Simulation summary

| Crystal | Symmetry | Theory | Result |
|---|---|---|---|
| Sr2Pd2Al | Fdd2 | r2SCAN meta-GGA | 1D u_rms(Sr) at 0 K 0.046 Å; 1D u_rms(Pd) at 0 K 0.044 Å; 1D u_rms(Al) at 0 K 0.057 Å |
| YRhF6 | No. 148 | r2SCAN meta-GGA | 1D u_rms(Y) at 0 K 0.040 Å; 1D u_rms(Rh) at 0 K 0.035 Å; 1D u_rms(F) at 0 K 0.067 Å |
| CaSb2Te4 | No. 166 | r2SCAN+rVV10 | 1D u_rms(Ca) at 0 K 0.054 Å; 1D u_rms(Sb) at 0 K 0.044 Å; 1D u_rms(Te) at 0 K 0.041 Å |
| CsRb3Se2 | Pmc21 | r2SCAN+rVV10 | 1D u_rms(Cs) at 0 K 0.053 Å; 1D u_rms(Rb) at 0 K 0.058 Å; 1D u_rms(Se) at 0 K 0.055 Å |
| Mg3ZnO4 | P4/mmm | r2SCAN meta-GGA | 1D u_rms(Mg) at 0 K 0.047 Å; 1D u_rms(Zn) at 0 K 0.039 Å; 1D u_rms(O) at 0 K 0.052 Å |
| Rb2Hg2PdBr8 | No. 12 | r2SCAN+rVV10 | 1D u_rms(Rb) at 0 K 0.058 Å; 1D u_rms(Hg) at 0 K 0.049 Å; 1D u_rms(Pd) at 0 K 0.043 Å; 1D u_rms(Br) at 0 K 0.056 Å |
| Cu3TaTeS3 | No. 160 | r2SCAN meta-GGA | 1D u_rms(Cu) at 0 K 0.051 Å; 1D u_rms(Ta) at 0 K 0.030 Å; 1D u_rms(Te) at 0 K 0.038 Å; 1D u_rms(S) at 0 K 0.050 Å |
| AuCrS2 | No. 166 | r2SCAN meta-GGA | 1D u_rms(Au) at 0 K 0.041 Å; 1D u_rms(Cr) at 0 K 0.040 Å; 1D u_rms(S) at 0 K 0.045 Å |
| Er6Cu16Al7 | No. 225 | r2SCAN meta-GGA | 1D u_rms(Er) at 0 K 0.033 Å; 1D u_rms(Cu) at 0 K 0.044 Å; 1D u_rms(Al) at 0 K 0.050 Å |
| SrLa2Te4 | I-42d | r2SCAN+rVV10 | 1D u_rms(Sr) at 0 K 0.046 Å; 1D u_rms(La) at 0 K 0.039 Å; 1D u_rms(Te) at 0 K 0.039 Å |
| BiSiTe3 | No. 148 | r2SCAN+rVV10 | 1D u_rms(Bi) at 0 K 0.039 Å; 1D u_rms(Si) at 0 K 0.052 Å; 1D u_rms(Te) at 0 K 0.043 Å |
| Pb3P4O13 | P-1 | r2SCAN meta-GGA | 1D u_rms(Pb) at 0 K 0.037 Å; 1D u_rms(P) at 0 K 0.043 Å; 1D u_rms(O) at 0 K 0.064 Å |
| Ca3MgO4 | No. 65 | r2SCAN meta-GGA | 1D u_rms(Ca) at 0 K 0.043 Å; 1D u_rms(Mg) at 0 K 0.058 Å; 1D u_rms(O) at 0 K 0.058 Å |
| CoIn2SnO6 | No. 146 | r2SCAN+U | 1D u_rms(Co) at 0 K 0.041 Å; 1D u_rms(In) at 0 K 0.033 Å; 1D u_rms(Sn) at 0 K 0.030 Å; 1D u_rms(O) at 0 K 0.053 Å |
| BaCaF2 | No. 166 | r2SCAN meta-GGA | 1D u_rms(Ba) at 0 K 0.041 Å; 1D u_rms(Ca) at 0 K 0.059 Å; 1D u_rms(F) at 0 K 0.068 Å |
| Ca2PdO4 | No. 55 | r2SCAN meta-GGA | 1D u_rms(Ca) at 0 K 0.045 Å; 1D u_rms(Pd) at 0 K 0.029 Å; 1D u_rms(O) at 0 K 0.054 Å |
| YMgCu4 | No. 216 | r2SCAN meta-GGA | 1D u_rms(Y) at 0 K 0.040 Å; 1D u_rms(Mg) at 0 K 0.058 Å; 1D u_rms(Cu) at 0 K 0.045 Å |
| MgCd3Te4 | No. 38 | r2SCAN+rVV10 | 1D u_rms(Mg) at 0 K 0.064 Å; 1D u_rms(Cd) at 0 K 0.049 Å; 1D u_rms(Te) at 0 K 0.043 Å |
| TlF3 (thallium(III) fluoride) | No. 62 | r2SCAN meta-GGA | 1D u_rms(Tl) at 0 K 0.032 Å; 1D u_rms(F) at 0 K 0.064 Å |
| K4U3MoO12 | I4/mmm | r2SCAN+U | 1D u_rms(K) at 0 K 0.060 Å; 1D u_rms(U) at 0 K 0.024 Å; 1D u_rms(Mo) at 0 K 0.032 Å; 1D u_rms(O) at 0 K 0.067 Å |
| La5Ta2O12 | No. 12 | r2SCAN meta-GGA | 1D u_rms(La) at 0 K 0.032 Å; 1D u_rms(Ta) at 0 K 0.028 Å; 1D u_rms(O) at 0 K 0.057 Å |
| hexagonal perovskite Ba5Ta4O15 | - | r2SCAN meta-GGA | 1D u_rms(Ba) at 0 K 0.036 Å; 1D u_rms(Ta) at 0 K 0.027 Å; 1D u_rms(O) at 0 K 0.058 Å |
| Tb2Ni2Al | No. 71 | r2SCAN meta-GGA | 1D u_rms(Tb) at 0 K 0.036 Å; 1D u_rms(Ni) at 0 K 0.048 Å; 1D u_rms(Al) at 0 K 0.052 Å |
| Zn2GeSiAs4 | I-4 | r2SCAN meta-GGA | 1D u_rms(Zn) at 0 K 0.047 Å; 1D u_rms(Ge) at 0 K 0.040 Å; 1D u_rms(Si) at 0 K 0.048 Å; 1D u_rms(As) at 0 K 0.040 Å |